Hf₃WN₆ (R3) by r²SCAN → net magnetic moment μ 0.00 μ_B/atom
BaPdGaAl (R3m) by r²SCAN → interband part of Im ε(ω) at a photon energy of 3 eV 5.8, interband part of Im ε(ω) at a photon energy of 5 eV 5.4
Fm3̄m Al(100)/C2/c Ta₂O₅(100) interface, lattice match 2 by r²SCAN+rVV10 → shortest distance across the interface 1.86 angstrom, interface dipole Δ -0.119 eV
CaV2O6 (P-31m) by MACE-MPA-0 (machine-learned potential) → lowest optical phonon frequency at Γ (imaginary shown as negative) -200.3 cm⁻¹
LaFeGa₃ (Pm3̄m) by r²SCAN → main component Vzz of the EFG tensor at La -0.34 ×10²¹ V/m², La quadrupolar asymmetry parameter ηQ 0.00, absolute value of the nuclear quadrupole coupling constant of lanthanum 1.69 MHz, highest-frequency La NQR line 0.362 MHz, main component Vzz of the EFG tensor at Fe 0.88 ×10²¹ V/m², Fe quadrupolar asymmetry parameter ηQ 0.00
Ta5GaSi2 (I4/mcm) by r²SCAN → main component Vzz of the EFG tensor at Ga 2.96 ×10²¹ V/m², Ga quadrupolar asymmetry parameter ηQ 0.00, absolute value of the nuclear quadrupole coupling constant of gallium 12.2 MHz, highest-frequency Ga NQR line 6.11 MHz, main component Vzz of the EFG tensor at Si 2.36 ×10²¹ V/m², Si quadrupolar asymmetry parameter ηQ 0.38
(0001)-oriented TaCo₃ surface (P6₃/mmc), 10.3 Å film by HSE06 → near-Fermi-level density of states (DOS, window half-width ≈ 0.2 eV) 0.206 states/eV per atom, spin polarisation of the electronic states near the Fermi level 26.17 %, maximum spin magnetic moment on a single atom 1.745 μB
CuIn₅Se₄S₄ (C2), temperature: 600, bands: hse06, carriers: electrons, doping: 19 by perturbation theory (r²SCAN) → high-frequency dielectric constant used as input to AMSET 7.1
FePS (P2/m) by r²SCAN → V/N 13.4 Å³ per atom
Ba3Zn2In9 (Immm) by r²SCAN (remark: metallic, and in good metals electrons carry most of the heat) → B/G 1.95, longitudinal elastic wave velocity (vl) 3.12 km s⁻¹, transverse elastic wave velocity vt 1.72 km s⁻¹, average speed of sound 1.92 km s⁻¹, θ_Debye 187 K, κ_min 0.39 W m⁻¹ K⁻¹
AgAu₅Zn (P4/mmm) by r²SCAN → CIELAB lightness 94, color coordinate a* -5, yellowness (b*) 25, colour coordinate C* (CIELAB) 25
(001)-oriented YCu₂Si₂ surface (I4/mmm), Y termination above Si and, on the other side, Si termination above 2 Cu by r²SCAN → average surface formation energy 2.00 J m⁻², mean tensile surface stress τ (in-plane average) -0.5 N/m
Pm-3m Ni3Si(111) on P63/mmc MoSe2(0001) by r²SCAN+rVV10 → shortest distance across the interface 2.40 angstrom, interface dipole Δ 0.49 eV
CaYIr₂ (P4/mmm) by PET-OMat-S (machine-learned potential) (remark: without LO-TO splitting) → highest optical phonon frequency at Γ 245 cm⁻¹
Ti₂RuGe₂ (P4/mbm) by r²SCAN → CIELAB lightness 76, color coordinate a* -1, yellowness (b*) 1, colour coordinate C* (CIELAB) 2
AgV₂(P₂O₇)₂ (P1̄) by r²SCAN+U shifted to the HSE06 gap → n(589 nm) at 38° from c 0.80, refractive index at 589 nm in a direction 34° from the b axis 1.73, n(589 nm) at 37° from the a axis 1.83